DFT results

DFT-HSE06 gives the (100) surface of TiSn7O16 [Immm] (ending in 4 O over TiSn7O8, from the bulk band edges) a surface electron affinity of 5.66 eV.

DFT-HSE06 gives the (011) facet of rubidium tetraiodozincate (Rb$_2$ZnI$_4$) [No. 11] (Rb-terminated, with I beneath, from the bulk band edges) a surface electron affinity of 1.86 eV.

r²SCAN+rVV10 gives Ge$_4$Se$_3$S(001) surface [No. 2] (Ge-terminated, with Ge and 2 Se beneath, from the bulk band edges) a surface electron affinity of 3.78 eV.

DFT-HSE06 predicts that Cu$_4$TiSe$_4$(101) surface [No. 121] (terminated by a half layer of Cu, with Se, Cu, Se and CuTi beneath, from the bulk band edges) has a surface electron affinity of 3.21 eV.

r²SCAN+U+rVV10 predicts that CoC$_8$O$_4$F$_4$·4H$_2$O(101) surface [No. 2] (terminated by H (out of OH), with O (out of OH) and H beneath, from the bulk band edges) has a surface electron affinity of 2.80 eV.

r²SCAN+U gives the mullite-type YMn2O5 (010) surface (outermost layer 2 O, subsurface Y, from the bulk band edges) a surface electron affinity of 3.13 eV.

DFT-r2SCAN gives BaSi(PO$_4$)$_2$(11$\bar{2}$) surface [No. 12] (O-terminated, with O and 2 O beneath, from the bulk band edges) a surface electron affinity of 1.80 eV.

r²SCAN+rVV10 predicts that In$_2$GeSe$_4$(110) surface [No. 12] (terminated by a half layer of Ge, with Se beneath, from the bulk band edges) has a surface electron affinity of 4.73 eV.

DFT-r2SCAN predicts that K$_6$CdO$_4$(10$\bar{1}$0) surface [No. 186] (K-terminated, with 2 K beneath, from the bulk band edges) has a surface electron affinity of -0.09 eV.

DFT-r2SCAN gives the (010) surface of monoclinic AlNbO4 [C2/m] (ending in AlNbO4 over AlNbO4, from the bulk band edges) a surface electron affinity of 4.94 eV.

DFT-r2SCAN predicts that GdBiO$_4$(001) surface [No. 14] (O-terminated, with GdO beneath, from the bulk band edges) has a surface electron affinity of 5.21 eV.